DFT results

r²SCAN+rVV10 gives Rb4FeS4 in P42/nmc a Vzz at the S nucleus of 8.58 ×10²¹ V/m², a S quadrupolar asymmetry parameter ηQ of 0.49, a S quadrupolar coupling magnitude of 14.4 MHz and a frequency of the uppermost S NQR line of 7.48 MHz.
r2SCAN predicts that FeHfB4 in Cmmm, #65 has a Vzz at the Hf nucleus of -2.95 ×10²¹ V/m², a Hf quadrupolar asymmetry parameter ηQ of 0.12, a Hf quadrupolar coupling magnitude of 240 MHz, a frequency of the uppermost Hf NQR line of 51.4 MHz, a Vzz at the Fe nucleus of -0.51 ×10²¹ V/m² and a Fe quadrupolar asymmetry parameter ηQ of 0.67.
r²SCAN+U+rVV10 predicts that Mn3In2Cl8 in C2/m has a Vzz at the In nucleus of -3.63 ×10²¹ V/m², an In quadrupolar asymmetry parameter ηQ of 0.17, an In quadrupolar coupling magnitude of 67.8 MHz and a frequency of the uppermost In NQR line of 11.3 MHz.
r2SCAN predicts that HfPa8S17 in C2/m, #12 has a Vzz at the Hf nucleus of -12.1 ×10²¹ V/m², a Hf quadrupolar asymmetry parameter ηQ of 0.58, a Hf quadrupolar coupling magnitude of 984 MHz and a frequency of the uppermost Hf NQR line of 203 MHz.
r2SCAN gives Rh3La6C in P21/c, #14 a Vzz at the C nucleus of -0.59 ×10²¹ V/m² and a C quadrupolar asymmetry parameter ηQ of 0.42.
r²SCAN+rVV10 predicts that GaBaNaSe3 in Pnma, #62 has a Vzz at the Ba nucleus of -5.80 ×10²¹ V/m², a Ba quadrupolar asymmetry parameter ηQ of 0.85, a Ba quadrupolar coupling magnitude of 33.1 MHz and a frequency of the uppermost Ba NQR line of 18.4 MHz.
r²SCAN+rVV10 predicts that C10H10CuN2O4 in P-1, #2 has a Vzz at the Cu nucleus of -16.8 ×10²¹ V/m², a Cu quadrupolar asymmetry parameter ηQ of 0.04, a Cu quadrupolar coupling magnitude of 89.6 MHz and a frequency of the uppermost Cu NQR line of 44.8 MHz.
r2SCAN predicts that Rh2NpLi in P4/mmm, #123 has a Vzz at the Li nucleus of -0.22 ×10²¹ V/m², a Li quadrupolar asymmetry parameter ηQ of 0.01, a Li quadrupolar coupling magnitude of 0.210 MHz, a frequency of the uppermost Li NQR line of 0.105 MHz, a Vzz at the Rh nucleus of -12.5 ×10²¹ V/m² and a Rh quadrupolar asymmetry parameter ηQ of 0.04.
r²SCAN+rVV10 gives ZrHg2S2 in P-3m1, #164 a Vzz at the Zr nucleus of -1.40 ×10²¹ V/m², a Zr quadrupolar asymmetry parameter ηQ of 0.00, a Zr quadrupolar coupling magnitude of 5.94 MHz, a frequency of the uppermost Zr NQR line of 1.78 MHz, a Vzz at the S nucleus of 0.99 ×10²¹ V/m² and a S quadrupolar asymmetry parameter ηQ of 0.00.
r²SCAN+U+rVV10 gives KCdCo2Cl8 in P-1 a Vzz at the K nucleus of 0.44 ×10²¹ V/m², a K quadrupolar asymmetry parameter ηQ of 0.77, a K quadrupolar coupling magnitude of 0.646 MHz, a frequency of the uppermost K NQR line of 0.353 MHz, a Vzz at the Cd nucleus of 2.12 ×10²¹ V/m² and a Cd quadrupolar asymmetry parameter ηQ of 0.60.
r²SCAN+rVV10 predicts that C16H24N2NiO14S2 in P-1, #2 has a Vzz at the N nucleus of -2.55 ×10²¹ V/m², a N quadrupolar asymmetry parameter ηQ of 0.47, a N quadrupolar coupling magnitude of 1.26 MHz, a frequency of the uppermost N NQR line of 1.09 MHz, a Vzz at the Ni nucleus of 2.40 ×10²¹ V/m² and a Ni quadrupolar asymmetry parameter ηQ of 0.48.
r2SCAN predicts that Nb4Ti2C3Sb3 in C2/c, #15 has a Vzz at the Ti nucleus of 0.96 ×10²¹ V/m², a Ti quadrupolar asymmetry parameter ηQ of 0.06, a Ti quadrupolar coupling magnitude of 5.71 MHz and a frequency of the uppermost Ti NQR line of 1.22 MHz.
r²SCAN+U gives U2KRb2O7 in Cmcm, #63 a Vzz at the K nucleus of -0.25 ×10²¹ V/m², a K quadrupolar asymmetry parameter ηQ of 0.01, a K quadrupolar coupling magnitude of 0.369 MHz and a frequency of the uppermost K NQR line of 0.185 MHz.
r2SCAN predicts that WSb2O6 in Aea2, #41 has a Vzz at the W nucleus of -25.0 ×10²¹ V/m², a W quadrupolar asymmetry parameter ηQ of 0.39, a Vzz at the Sb nucleus of -38.8 ×10²¹ V/m², a Sb quadrupolar asymmetry parameter ηQ of 0.53, a Sb quadrupolar coupling magnitude of 509 MHz and a frequency of the uppermost Sb NQR line of 146 MHz.
r2SCAN gives YbPdSn2 in Cmcm a Vzz at the Pd nucleus of -1.74 ×10²¹ V/m², a Pd quadrupolar asymmetry parameter ηQ of 0.77, a Pd quadrupolar coupling magnitude of 27.8 MHz, a frequency of the uppermost Pd NQR line of 7.63 MHz, a Vzz at the Sn nucleus of 13.9 ×10²¹ V/m² and a Sn quadrupolar asymmetry parameter ηQ of 0.60.
r²SCAN+rVV10 predicts that PO2F in P212121 has a Vzz at the P nucleus of -7.86 ×10²¹ V/m², a P quadrupolar asymmetry parameter ηQ of 0.07, a Vzz at the F nucleus of 18.0 ×10²¹ V/m² and a F quadrupolar asymmetry parameter ηQ of 0.07.
r2SCAN predicts that BaMg2Pd3 in P6/mmm has a Vzz at the Ba nucleus of 4.74 ×10²¹ V/m², a Ba quadrupolar asymmetry parameter ηQ of 0.00, a Ba quadrupolar coupling magnitude of 27.0 MHz, a frequency of the uppermost Ba NQR line of 13.5 MHz, a Vzz at the Mg nucleus of -2.13 ×10²¹ V/m² and a Mg quadrupolar asymmetry parameter ηQ of 0.00.
r2SCAN predicts that GaZn2RuSr in P4/mmm, #123 has a Vzz at the Sr nucleus of -0.21 ×10²¹ V/m², a Sr quadrupolar asymmetry parameter ηQ of 0.00, a Sr quadrupolar coupling magnitude of 1.54 MHz, a frequency of the uppermost Sr NQR line of 0.256 MHz, a Vzz at the Zn nucleus of -11.8 ×10²¹ V/m² and a Zn quadrupolar asymmetry parameter ηQ of 0.09.
r²SCAN+rVV10 gives C8H10N4NiO6 in P21/c a Vzz at the Ni nucleus of -2.07 ×10²¹ V/m², a Ni quadrupolar asymmetry parameter ηQ of 0.21, a Ni quadrupolar coupling magnitude of 8.12 MHz and a frequency of the uppermost Ni NQR line of 4.09 MHz.
r2SCAN gives ZnAgCu in C2/m, #12 a Vzz at the Zn nucleus of 1.05 ×10²¹ V/m², a Zn quadrupolar asymmetry parameter ηQ of 0.50, a Zn quadrupolar coupling magnitude of 3.09 MHz and a frequency of the uppermost Zn NQR line of 0.887 MHz.
r²SCAN+rVV10 predicts that Sc2LaRb3Te6 in C2/m, #12 has a Vzz at the La nucleus of 2.79 ×10²¹ V/m², a La quadrupolar asymmetry parameter ηQ of 0.18, a La quadrupolar coupling magnitude of 13.9 MHz, a frequency of the uppermost La NQR line of 2.97 MHz, a Vzz at the Sc nucleus of 0.101 ×10²¹ V/m² and a Sc quadrupolar asymmetry parameter ηQ of 0.17.
r2SCAN predicts that IrCoYSi2 in I-4m2, #119 has a Vzz at the Si nucleus of -1.29 ×10²¹ V/m².
r2SCAN gives GaYLa2N in P4/mmm, #123 a Vzz at the La nucleus of -24.6 ×10²¹ V/m², a La quadrupolar asymmetry parameter ηQ of 0.09, a La quadrupolar coupling magnitude of 122 MHz, a frequency of the uppermost La NQR line of 26.2 MHz, a Vzz at the Y nucleus of -20.9 ×10²¹ V/m² and an Y quadrupolar asymmetry parameter ηQ of 0.00.
r²SCAN+rVV10 predicts that SnCeBa2S6 in P21/c, #14 has a Vzz at the Ba nucleus of -4.17 ×10²¹ V/m², a Ba quadrupolar asymmetry parameter ηQ of 0.85, a Ba quadrupolar coupling magnitude of 23.8 MHz, a frequency of the uppermost Ba NQR line of 13.2 MHz, a Vzz at the Ce nucleus of 1.37 ×10²¹ V/m² and a Ce quadrupolar asymmetry parameter ηQ of 0.26.